Computed values

rhombohedral BaPd2Si (#166) by r²SCAN → Pd NQCC (absolute value) 145 MHz, highest-frequency Pd NQR line 43.5 MHz, Vzz at the Si nucleus 3.01 ×10²¹ V/m², asymmetry parameter η of the Si EFG tensor 0.00